r²SCAN predicts that Sc<sub>4</sub>Zn<sub>3</sub>Ga (R-3m, no. 166) has an absorption cross section per unit volume of a small sphere in water from 400 to 700 nm of 15 μm²/μm³ and an absorption cross section per unit volume of a small sphere in water from 700 to 1350 nm of 4.5 μm²/μm³.